Compound & Symmetry & System & Functional & Result \\
\hline
chalcopyrite InGaP2 & I-42d & C_P & hybrid DFT (HSE06) & (0/-1) charge transition level above the VBM 0.04 eV; (0/-1) charge transition level below the CBM 1.93 eV \\
Sm5Ir2O12 & C2/m & - & DFT (r2SCAN) & splitting between the top valence band and the next same-spin band 0.39 eV \\
HfZrC2 & P4/mmm & - & DFT (r2SCAN) & magnitude of CQ(Zr) 0.657 MHz; highest Zr NQR frequency 0.197 MHz \\
SrMg4In & Pmma & - & DFT (r2SCAN) & hyperbolic spectral bandwidth Δ(ħω) 0.00 eV; mean ε2 over 800–2500 nm (interband only, no Drude term) 38 \\